Calculated properties

Calculations on VRh2Cu (Pmmn) with r2SCAN meta-GGA (remark: metallic, and in good metals electrons carry most of the heat) yield a bulk over shear modulus of 5.12, a longitudinal sound speed of 5.47 km/s, a transverse sound speed of 2.15 km/s, a mean sound speed of 2.44 km/s, a Debye temperature of 310 K and a minimum lattice thermal conductivity of 0.99 W/(m K).